Calculated properties

We ran DFT (PBEsol) on Cr4GeC2As (space group P-6m2) (remark: doubtful: the cells may be in different spin or electronic states, so their differences needn't come from the stated change) and found that its magnetic moment is 0.01 μB/atom.